DFT results

Compound	Space group	Method	Calculated bandgap energy [eV]
Ta2PtPd	Amm2	DFT-HSE06	0.00